Computed values

r2SCAN meta-GGA gives Zr2Pd2CuAuIn2 in P-4m2 a CIELAB lightness L* of 69, an a* of 4, a b* coordinate in CIELAB colour space of 1 and a C* value in CIELAB color space of 4.
r2SCAN meta-GGA gives triclinic MoNb2O8 in P1 a highest polar longitudinal optical phonon frequency of 994 cm⁻¹.